Simulation summary

SnAu₂Sc₂ (P4/mbm, tetragonal) by PET-OMat-S (machine-learned potential) -> unit cell volume 207.3 Å³, number of formula units Z 2
Ga3AlAs3Sb (R3m) by HISS -> unit cell volume (hexagonal axes) 574.6 Å³, number of atoms in the cell 24
thallium antimony disulfide (C2/c, monoclinic) by DFT (r2SCAN) -> unit cell volume (Z = 4) 454.4 Å³
MgLaNi2As2 (P-3m1) by hybrid DFT (HSE06) -> unit cell volume (6 atoms) 102.7 Å³, volume per atom 17.12 Å³
Ba₄SiGe₇ (R3, rhombohedral) by hybrid DFT (HSE06) -> unit cell volume (hexagonal axes, 36 atoms) 988.7 Å³
Be₂KBO₃F₂ (R32, rhombohedral) by MACE-MPA-0 (machine-learned potential) -> unit cell volume (hexagonal axes, 27 atoms) 345.1 Å³
Pd₃Se₄ (C2/m, monoclinic) by rVV10 -> unit cell volume (14 atoms) 289.2 Å³
cubic perovskite barium zirconium oxide by WC -> unit cell volume 73.68 Å³, number of formula units Z 1
GdLiK₂H₆ (Fm-3m, cubic) by r2SCAN+rVV10 -> unit cell volume 624.0 Å³, number of formula units Z 4, volume per atom 15.60 Å³
sodium tetrahydridoborate (P4₂/nmc, tetragonal) by revPBE -> unit cell volume (Z = 2) 121.2 Å³
CuYBa₂ (Cmcm, orthorhombic) by DFT (r2SCAN) -> unit cell volume 682.2 Å³, number of formula units Z 4
In2GaAsSb2 (I-4m2) by PET-OMat-S (machine-learned potential) -> unit cell volume 384.2 Å³, number of atoms in the cell 12
aluminium arsenide by DFT (PBEsol) -> unit cell volume 182.7 Å³, number of formula units Z 4
α-elemental tin (Fd-3m, cubic) by DFT (PBEsol) -> unit cell volume (8 atoms) 279.5 Å³
hexagonal chromium(I) hydride by r2SCAN0 -> unit cell volume 35.92 Å³, number of atoms in the cell 4
HgMgS₂ (R3m, rhombohedral) by N12 -> unit cell volume (hexagonal axes, 12 atoms) 284.6 Å³
Co₂CuLa₃O₉ (P-3c1, trigonal) by r2SCAN+U -> unit cell volume (30 atoms) 346.5 Å³, volume per atom 11.55 Å³
PtPd3Ni4 (I4/mmm) by PET-OMat-S (machine-learned potential) -> unit cell volume 211.3 Å³, number of formula units Z 2
barium manganese tetrafluoride (Cmc2₁, orthorhombic) by HSE06+D3 -> unit cell volume 377.5 Å³, number of atoms in the cell 24
HfSiCSn (P3m1, trigonal) by PET-OMat-S (machine-learned potential) -> unit cell volume 145.6 Å³, number of formula units Z 2
digallium trisulfide (I4₁md, tetragonal) by DFT (PBEsol) -> unit cell volume (Z = 4) 486.3 Å³
Nb₂CuSb₃ (P-4m2, tetragonal) by rev-vdW-DF2 -> unit cell volume (Z = 1) 119.4 Å³
Ba3TiMoO8 (R3m) by DFT (PBE) -> unit cell volume (hexagonal axes, Z = 3) 689.1 Å³
Au₃RhTi₄ (I4/mmm, tetragonal) by DFT (PBEsol) -> unit cell volume 250.3 Å³, number of atoms in the cell 16, volume per atom 15.64 Å³
Mg3CdO4 (P3m1) by AM05 -> unit cell volume 106.2 Å³, number of formula units Z 1, volume per atom 13.27 Å³
Cu₅IrWTi₃ (Amm2, orthorhombic) by PET-MAD-S 1.6 (machine-learned potential) -> unit cell volume (20 atoms) 273.9 Å³
lanthanum(III) phosphate (I4₁/a, tetragonal) by MACE-MPA-0 (machine-learned potential) -> unit cell volume 301.9 Å³, number of formula units Z 4
AlScY₂N₄ (R3m, rhombohedral) by DFT (PBEsol) -> unit cell volume (hexagonal axes, 24 atoms) 288.3 Å³
MgSrOTe (P6₃mc, hexagonal) by SevenNet-l3i5 (machine-learned potential) -> unit cell volume 203.1 Å³, number of atoms in the cell 8
Ba₃Sb₂P₄ (P-1, triclinic) by DFT (r2SCAN) -> unit cell volume (18 atoms) 584.6 Å³
PbCsCO₃F (P-6m2, hexagonal) by DFT (PBEsol) -> unit cell volume (Z = 1) 124.3 Å³
Sc₂CF₂ MXene by DFT (PBE) -> unit cell volume 69.35 Å³, number of formula units Z 1